According to r2SCAN+rVV10 shifted to the HSE06 gap, CsYTe2 (R-3m) has a refractive index n (λ → ∞) of 2.45, a high-frequency dielectric constant of 5.99, a RI at 589 nm of 2.72, a long-wavelength refractive-index anisotropy of 0.097, a 589 nm birefringence of 0.179 and a direct optical absorption onset E_onset at 1 μm⁻¹ of 2.86 eV. At the r2SCAN+U shifted to the HSE06 gap level, Mn3CrP6Te2O24 (P1) shows a refractive index n (λ → ∞) of 1.77, a high-frequency dielectric constant of 3.14, a RI at 589 nm of 1.81, a long-wavelength refractive-index anisotropy of 0.090, a 589 nm birefringence of 0.112 and an Abbe coefficient of 27. At the r2SCAN shifted to the HSE06 gap level, K3CeSc2S6 (C2/m, #12) shows a refractive index n (λ → ∞) of 2.05, a high-frequency dielectric constant of 4.22, a RI at 589 nm of 2.12, a long-wavelength refractive-index anisotropy of 0.109, a 589 nm birefringence of 0.130 and a direct optical absorption onset E_onset at 1 μm⁻¹ of 2.80 eV. At the r2SCAN+rVV10 shifted to the HSE06 gap level, YSc3Te6 (P21/m, #11) shows a refractive index n (λ → ∞) of 3.45, a high-frequency dielectric constant of 11.9, a RI at 589 nm of 4.21, a long-wavelength refractive-index anisotropy of 0.047, a 589 nm birefringence of 0.605 and a direct optical absorption onset E_onset at 1 μm⁻¹ of 1.06 eV. At the r2SCAN+U shifted to the HSE06 gap level, inverse weberite MnVF5·2H2O shows a refractive index n (λ → ∞) of 1.48, a high-frequency dielectric constant of 2.18, a RI at 589 nm of 1.49, a long-wavelength refractive-index anisotropy of 0.004, a 589 nm birefringence of 0.004 and an Abbe coefficient of 63. According to r2SCAN+rVV10 shifted to the HSE06 gap, BaLaAgS3 (Pnma, #62) has a refractive index n (λ → ∞) of 2.40, a high-frequency dielectric constant of 5.78, a RI at 589 nm of 2.55, a long-wavelength refractive-index anisotropy of 0.069, a 589 nm birefringence of 0.080 and a direct optical absorption onset E_onset at 1 μm⁻¹ of 3.17 eV. According to r2SCAN shifted to the HSE06 gap, Cs2NaCmF6 (Fm-3m, #225) has a refractive index n (λ → ∞) of 1.52, a high-frequency dielectric constant of 2.31, a RI at 589 nm of 1.53, an Abbe coefficient of 81, a direct optical absorption onset E_onset at 1 μm⁻¹ of 7.76 eV and a theoretical absorption onset energy minus bandgap of 1.26 eV. At the r2SCAN shifted to the HSE06 gap level, Rb3H2(BH4) (Cmc21) shows a refractive index n (λ → ∞) of 1.56, a high-frequency dielectric constant of 2.43, a RI at 589 nm of 1.59, a long-wavelength refractive-index anisotropy of 0.008, a 589 nm birefringence of 0.012 and an Abbe coefficient of 23. According to r2SCAN shifted to the HSE06 gap, CsRbGeO3 (C2/m) has a refractive index n (λ → ∞) of 1.67, a high-frequency dielectric constant of 2.78, a RI at 589 nm of 1.69, a long-wavelength refractive-index anisotropy of 0.057, a 589 nm birefringence of 0.061 and an Abbe coefficient of 47. According to r2SCAN+rVV10 shifted to the HSE06 gap, Rb6Cl5F (C2/m, #12) has a refractive index n (λ → ∞) of 1.54, a high-frequency dielectric constant of 2.36, a RI at 589 nm of 1.55, a long-wavelength refractive-index anisotropy of 0.001, a 589 nm birefringence of 0.001 and an Abbe coefficient of 53. At the r2SCAN shifted to the HSE06 gap level, LiAm3TaO6 (R-3c) shows a refractive index n (λ → ∞) of 2.98, a high-frequency dielectric constant of 8.86, a RI at 589 nm of 3.40, a long-wavelength refractive-index anisotropy of 0.081, a 589 nm birefringence of 0.254 and a direct optical absorption onset E_onset at 1 μm⁻¹ of 1.45 eV. At the r2SCAN shifted to the HSE06 gap level, FeCr2Se4 (C2/m, #12) shows a refractive index n (λ → ∞) of 3.47, a high-frequency dielectric constant of 12.0, a RI at 589 nm of 4.49, a long-wavelength refractive-index anisotropy of 0.203 and a direct optical absorption onset E_onset at 1 μm⁻¹ of 1.53 eV. According to r2SCAN+rVV10 shifted to the HSE06 gap, ZnPtCl6 (C2, #5) has a refractive index n (λ → ∞) of 2.09, a high-frequency dielectric constant of 4.38, a RI at 589 nm of 2.19, a long-wavelength refractive-index anisotropy of 0.064, a 589 nm birefringence of 0.079 and an Abbe coefficient of 14. At the r2SCAN shifted to the HSE06 gap level, SrSe2O5 (P-1, #2) shows a refractive index n (λ → ∞) of 1.83, a high-frequency dielectric constant of 3.35, a RI at 589 nm of 1.86, a long-wavelength refractive-index anisotropy of 0.077, a 589 nm birefringence of 0.084 and an Abbe coefficient of 33. According to r2SCAN shifted to the HSE06 gap, Ba3SmRhO6 (R-3c, #167) has a refractive index n (λ → ∞) of 2.11, a high-frequency dielectric constant of 4.45, a RI at 589 nm of 2.17, a long-wavelength refractive-index anisotropy of 0.109, a 589 nm birefringence of 0.125 and an Abbe coefficient of 25. At the r2SCAN+rVV10 shifted to the HSE06 gap level, C12H7F4I2NO (P-1, #2) shows a refractive index n (λ → ∞) of 1.83, a high-frequency dielectric constant of 3.36, a RI at 589 nm of 1.89, a long-wavelength refractive-index anisotropy of 0.342, a 589 nm birefringence of 0.394 and an Abbe coefficient of 18. According to r2SCAN shifted to the HSE06 gap, Ba6AmO8 (Fm-3m, #225) has a refractive index n (λ → ∞) of 1.89, a high-frequency dielectric constant of 3.55, a RI at 589 nm of 1.95, a direct optical absorption onset E_onset at 1 μm⁻¹ of 2.58 eV, a theoretical absorption onset energy minus bandgap of 0.13 eV and a direct optical absorption onset E_onset at 10 μm⁻¹ of 5.33 eV. At the r2SCAN+rVV10 shifted to the HSE06 gap level, C2H3O3PPb (R-3, #148) shows a refractive index n (λ → ∞) of 1.79, a high-frequency dielectric constant of 3.20, a RI at 589 nm of 1.82, a long-wavelength refractive-index anisotropy of 0.051, a 589 nm birefringence of 0.059 and an Abbe coefficient of 33. At the r2SCAN shifted to the HSE06 gap level, BiMgTi(PO4)3 (R3c, #161) shows a refractive index n (λ → ∞) of 1.89, a high-frequency dielectric constant of 3.56, a RI at 589 nm of 1.95, a long-wavelength refractive-index anisotropy of 0.008, a 589 nm birefringence of 0.020 and an Abbe coefficient of 16. At the r2SCAN+U shifted to the HSE06 gap level, Mg2FeF6 (P42/mnm) shows a refractive index n (λ → ∞) of 1.44, a high-frequency dielectric constant of 2.06, a RI at 589 nm of 1.44, a long-wavelength refractive-index anisotropy of 0.014, a 589 nm birefringence of 0.014 and an Abbe coefficient of 93. According to r2SCAN+rVV10 shifted to the HSE06 gap, NH4LiPO3F (P21/c, #14) has a refractive index n (λ → ∞) of 1.52, a high-frequency dielectric constant of 2.32, a RI at 589 nm of 1.53, a long-wavelength refractive-index anisotropy of 0.028, a 589 nm birefringence of 0.029 and an Abbe coefficient of 88. According to r2SCAN+rVV10 shifted to the HSE06 gap, C14H4Cl2N2O6 (P21/c, #14) has a refractive index n (λ → ∞) of 1.93, a high-frequency dielectric constant of 3.73, a RI at 589 nm of 2.03, a long-wavelength refractive-index anisotropy of 0.395, a 589 nm birefringence of 0.468 and an Abbe coefficient of 11. According to r2SCAN+rVV10 shifted to the HSE06 gap, CH6N2O3 (Pbcn, #60) has a refractive index n (λ → ∞) of 1.55, a high-frequency dielectric constant of 2.39, a RI at 589 nm of 1.56, a long-wavelength refractive-index anisotropy of 0.060, a 589 nm birefringence of 0.061 and an Abbe coefficient of 66. According to r2SCAN shifted to the HSE06 gap, KCoIrSe3 (P21/m, #11) has a refractive index n (λ → ∞) of 2.81, a high-frequency dielectric constant of 7.90, a RI at 589 nm of 3.25, a long-wavelength refractive-index anisotropy of 0.546, a 589 nm birefringence of 0.973 and a direct optical absorption onset E_onset at 1 μm⁻¹ of 2.00 eV. At the r2SCAN shifted to the HSE06 gap level, Ba3Rh2MoO9 (P63/mmc, #194) shows a refractive index n (λ → ∞) of 2.61, a high-frequency dielectric constant of 6.83, a RI at 589 nm of 2.98, a long-wavelength refractive-index anisotropy of 0.078, a 589 nm birefringence of 0.142 and a direct optical absorption onset E_onset at 1 μm⁻¹ of 2.49 eV. According to r2SCAN shifted to the HSE06 gap, TlBi3F10 (Fm-3m) has a refractive index n (λ → ∞) of 1.82, a high-frequency dielectric constant of 3.32, a RI at 589 nm of 1.85, an Abbe coefficient of 36, a direct optical absorption onset E_onset at 1 μm⁻¹ of 5.83 eV and a theoretical absorption onset energy minus bandgap of 0.07 eV. At the r2SCAN shifted to the HSE06 gap + spin-orbit coupling level, YAcBi2O6 (R3) shows a refractive index n (λ → ∞) of 2.24, a high-frequency dielectric constant of 5.01, a RI at 589 nm of 2.34, a long-wavelength refractive-index anisotropy of 0.034, a 589 nm birefringence of 0.049 and an Abbe coefficient of 16. According to r2SCAN+rVV10 shifted to the HSE06 gap, Al7Se10 (R32) has a refractive index n (λ → ∞) of 2.35, a high-frequency dielectric constant of 5.51, a RI at 589 nm of 2.46, a long-wavelength refractive-index anisotropy of 0.007, a 589 nm birefringence of 0.013 and an Abbe coefficient of 16. According to r2SCAN+rVV10 shifted to the HSE06 gap, PbUTaS6 (P-31c) has a refractive index n (λ → ∞) of 3.16, a high-frequency dielectric constant of 9.99, a RI at 589 nm of 4.16, a long-wavelength refractive-index anisotropy of 0.094, a 589 nm birefringence of 0.201 and a direct optical absorption onset E_onset at 1 μm⁻¹ of 1.42 eV. According to r2SCAN shifted to the HSE06 gap + spin-orbit coupling, Lu2CI2 (R-3m, #166) has a refractive index n (λ → ∞) of 2.79, a high-frequency dielectric constant of 7.81, a RI at 589 nm of 3.04, a long-wavelength refractive-index anisotropy of 0.270, a 589 nm birefringence of 0.165 and a direct optical absorption onset E_onset at 1 μm⁻¹ of 1.70 eV. At the r2SCAN+rVV10 shifted to the HSE06 gap level, MgInAlSe4 (I-4, #82) shows a refractive index n (λ → ∞) of 2.35, a high-frequency dielectric constant of 5.51, a RI at 589 nm of 2.49, a long-wavelength refractive-index anisotropy of 0.010, a 589 nm birefringence of 0.020 and an Abbe coefficient of 11. At the r2SCAN+rVV10 shifted to the HSE06 gap level, NaTl3Np2Te6 (C2/m, #12) shows a refractive index n (λ → ∞) of 3.17, a high-frequency dielectric constant of 10.0, a RI at 589 nm of 3.10, a long-wavelength refractive-index anisotropy of 0.136, a 589 nm birefringence of 0.152 and a direct optical absorption onset E_onset at 1 μm⁻¹ of 1.33 eV.